Formula & Symmetry & Method & Unit cell volume (Z = 1) [Å³] \\
\hline
YPd5Si & P4/mmm & r2SCAN+rVV10 & 112.8 \\